Calculated properties

AlB2-type uranium diboride
functional: RPBE
total spin moment: 0.00 μB per formula unit

defect chalcopyrite mercury thiogallate (I$\bar{4}$)
functional: r2SCANh
total magnetic moment: 0.00 μB per formula unit